{"formula": "MoP", "sg": "P6̄m2", "case": "biaxially strained by +3% in the (101̄0) plane", "xc": "PET-OMat-S (machine-learned potential)", "lowest optical phonon at the zone centre (negative if imaginary) [cm⁻¹]": 323.6}